Computed values

ThCu2Na2S4 in C2/m was studied in DFT-r2SCAN, where its volume per atom equals 20.9 Å³ per atom.
rock-salt CaSe in Fm-3m was studied in DFT-r2SCAN, where its volume per atom equals 26.1 Å³ per atom.
Within DFT-HSE06, Al3Cu3Ag2 in R32 is found to have a volume per atom of 14.7 Å³ per atom.
Within DFT-HSE06, AgBaGe3 in Fmm2 is found to have a volume per atom of 23.0 Å³ per atom.